Compound & Symmetry & Functional & Result \\
\hline
AlTiFe$_2$ & Fm-3m & DFT-PBEsol & volume of the conventional unit cell 190.9 Å³; number of atoms in the cell 16 \\
Co$_3$ScB & Pm-3m & DFT-r2SCAN & unit cell volume 57.00 Å³; number of formula units Z 1 \\